C7H7ClN2 in Cc was studied in r²SCAN+rVV10, where its number of 2p electrons per carbon atom in filled states equals 2.8, its occupied C 2p band center relative to the valence band maximum equals -4.36 eV, its number of 1s electrons per hydrogen atom in filled states equals 0.6, its occupied H 1s band center relative to the valence band maximum equals -5.82 eV, its number of 2p electrons per nitrogen atom in filled states equals 3.7 and its occupied N 2p band center relative to the valence band maximum equals -5.03 eV.

BaAu5Ga2 in Pnma was studied in r²SCAN, where its number of 5p electrons per barium atom in filled states equals 6.0, its occupied Ba 5p band center relative to the Fermi level equals -13.67 eV, its number of 5d electrons per gold atom in filled states equals 9.7, its occupied Au 5d band center relative to the Fermi level equals -4.68 eV, its number of 4s electrons per gallium atom in filled states equals 1.4 and its occupied Ga 4s band center relative to the Fermi level equals -6.83 eV.